Simulation summary

Q: What does HSE06 give for K3Np2PuTe6 (space group C2/m, #12)?
A: The calculated direct band gap is 1.85 eV.

Q: What does r2SCAN give for the dilute limit of Sn doping in Ni2GeSi (space group P21/m, #11) (remark: it replaces Ge)?
A: The heat of solution ΔH_sol at the solubility limit is 0.60 eV and the solute misfit volume is 6.6 Å³ per solute atom.

Task: estimate the r2SCAN+rVV10 with HSE06 band edges result for the v_O defect in Be(H2PO2)2 (space group P41212, #92) (8b site (0.06, 0.71, 0.97)) (remark: further charges may be stable).
Answer: (+2/0) defect level above the top of the valence band 2.55 eV and (+2/0) defect level below the bottom of the conduction band 4.97 eV

Q: What does r2SCAN+rVV10 give for AuBi2 (space group Pa-3, #205)?
A: The interband part of Im ε(ω) at a photon energy of 3 eV is 15 and the interband part of Im ε(ω) at a photon energy of 5 eV is 4.8.

Q: What does r2SCAN give for microcline (KAlSi3O8)?
A: The average electron effective mass is 0.51 m₀.

Task: estimate the r2SCAN+rVV10 result for ScN(100) grown on HfGeO4(001).
Answer: interface separation energy 1.08 J m⁻², shortest interfacial contact distance 1.96 Å and interface dipole -1.17 eV

As measured, V3Ge (Pm-3n) has a C11 of 291.4 GPa (A15, single crystal, 298 K) and a C12 of 113.3 GPa (A15, single crystal, 77 K).
Task: estimate the PBEsol result for A15-type V3Ge.
Answer: G (polycrystalline average) 48.1 GPa, polycrystalline Young's modulus E 134 GPa, Poisson's ratio (polycrystalline average) 0.389, elastic constant C11 252 GPa, elastic constant C12 176 GPa and elastic constant C13 176 GPa

Task: estimate the r2SCAN+rVV10 result for Cm2Br5 (space group P21/m, #11).
Answer: hole mass along the b-axis 1.4 m₀ and hole effective mass along the a axis 1.7 m₀

Q: What does r2SCAN give for Pd8GaBi2 (space group C2/m, #12)?
A: The 450 nm reflectance is 54 %, the 550 nm reflectance is 59 %, the 633 nm reflectance is 62 % and the 650 nm reflectance is 62 %.

Task: estimate the HSE06 + spin-orbit coupling result for the CdSTe (31.25% Te)/Hg0.625Cd0.375S0.25Se0.75 heterojunction (substrate: GaSb(001)).
Answer: CBO (Hg0.625Cd0.375S0.25Se0.75 relative to CdS0.6875Te0.3125) -0.891 eV, VBO (CdS0.6875Te0.3125 relative to Hg0.625Cd0.375S0.25Se0.75) 0.017 eV, calculated E_g(CdS0.6875Te0.3125) 1.298 eV and calculated E_g(Hg0.625Cd0.375S0.25Se0.75) 0.424 eV

Task: estimate the r2SCAN result for Ca2PN3 (space group Cmce).
Answer: elastic constant C44 58.7 GPa, elastic constant C55 90.6 GPa and elastic constant C66 42.2 GPa

Task: estimate the r2SCAN+U result for CuNi2(PO4)2 (space group P21/c, #14) (absolute temperature 600 K).
Answer: lattice contribution to the thermal conductivity along a within one grain of size 100 nm 3.5 W/(m·K), lattice thermal conductivity along the b axis within a single 100 nm grain 3.3 W/(m·K) and lattice thermal conductivity κ_L of an individual 100 nm crystallite along the c axis 3.4 W/(m·K)